Calculations on HfRhNiZn (space group I-4m2) with OFR2 yield a volume of the unit cell (Z = 2) of 113.5 Å³. Calculations on La2CoNiSe6 (space group R-3) with r²SCAN+rVV10 yield a volume of the unit cell (hexagonal axes, 30 atoms) of 637.6 Å³. With DFT-PBEsol, we obtain for SrCr2O5 (space group P2_1/m) a volume of the conventional unit cell of 201.8 Å³ and a number of atoms in the cell of 16. Calculations on Sc2Ni (space group Pnma) with DFT-r2SCAN yield a volume of the conventional unit cell of 223.9 Å³ and a number of formula units Z of 4. Calculations on palladium(II) metaarsenate (space group P-31m) with DFT-r2SCAN yield a conventional cell volume of 95.22 Å³ and a number of formula units Z of 1. Calculations on PdHgCu3 (space group C2/c) with DFT-PBEsol yield a unit cell volume (Z = 4) of 273.3 Å³ and a volume per atom of 13.66 Å³. Calculations on MoPt2 (space group I4/mmm) with DFT-r2SCAN yield a unit cell volume (6 atoms) of 93.10 Å³. With DFT-r2SCAN, we obtain for CuNiO2 (space group C2/m) a cell volume V (8 atoms) of 76.24 Å³. With DFT-PBEsol, we obtain for Sr2ZnAs2 (space group I4/mmm) a cell volume (Z = 2) of 310.0 Å³. With r²SCAN+U, we obtain for Rb2CdNiF6 (space group Fm-3m) a volume of the conventional unit cell of 608.0 Å³ and a number of atoms in the cell of 40. Calculations on Sc2InN3 (space group P4/mmm) with PET-MAD-S 1.6 (machine-learned potential) yield a unit cell volume (12 atoms) of 141.0 Å³. Calculations on Dy3NSe3 (space group Pnma) with DFT-r2SCAN yield a unit cell volume (Z = 4) of 646.8 Å³ and a volume per atom of 23.10 Å³. With CHGNet 0.3.0 (machine-learned potential), we obtain for TiO2 (space group P42/nmc) a unit cell volume (Z = 2) of 62.13 Å³. Calculations on MgP2 (space group Pna2_1) with DFT-PBEsol yield a unit cell volume of 274.6 Å³ and a number of atoms in the cell of 12. With r²SCAN+D3(BJ), we obtain for C8H5ClAs4 (space group P-1) a unit cell volume of 539.1 Å³, a number of atoms in the cell of 36 and a volume per atom of 14.97 Å³. Calculations on InGa3AlP4As (space group Cm) with PET-OMat-S+D3(BJ) (machine-learned potential) yield a conventional cell volume of 432.9 Å³, a number of formula units Z of 2 and a volume per atom of 21.65 Å³.